First-principles data

compound & symmetry & method & theoretical onset above band gap [eV] & onset of direct absorption at 10 per μm [eV] & direct absorption at 589 nm [per μm] & efficiency of an ideal solar cell 0.5 μm thick by direct absorption [%] \\
\hline
tetragonal BiCu2GaSe4 (bismuth copper gallium selenide) & I-42m & r2SCAN shifted to the HSE06 gap with spin–orbit coupling & 0.75 & 1.62 & 24 & 8.8 \\
tetragonal MgCu2SiSe4 & I-42m & r2SCAN shifted to the HSE06 gap & 0.07 & 2.99 & 1.2 & 19.9 \\